When AuPd2Ca2 (C2/c, no. 15) is calculated with r2SCAN, the interband imaginary permittivity ε″ at 3 eV is 8.4 and the interband imaginary permittivity ε″ at 5 eV is 5.7. We ran r2SCAN on Rh3La2 (Fdd2, no. 43) and found that its interband imaginary permittivity ε″ at 3 eV is 17 and its interband imaginary permittivity ε″ at 5 eV is 7.8. We ran r2SCAN on WN (Pnma) and found that its interband imaginary permittivity ε″ at 0.5 eV is 25, its interband imaginary permittivity ε″ at 0.75 eV is 20, its interband imaginary permittivity ε″ at 1 eV is 22, its interband imaginary permittivity ε″ at 1.25 eV is 19, its interband imaginary permittivity ε″ at 1.5 eV is 27 and its interband imaginary permittivity ε″ at 2 eV is 25. We ran r2SCAN on GaZn5Ca2 (Cmcm, no. 63) and found that its interband imaginary permittivity ε″ at 3 eV is 8.1 and its interband imaginary permittivity ε″ at 5 eV is 4.7.